Computed values

| compound | space group | functional | heat of formation [eV per atom] | experiment |
|---|---|---|---|---|
| monoclinic FeO (ferrous oxide) | C2/m | r2SCAN+U | -1.41 | FeO (Fm-3m): formation enthalpy -63.7 kcal/mol (nominal FeO) |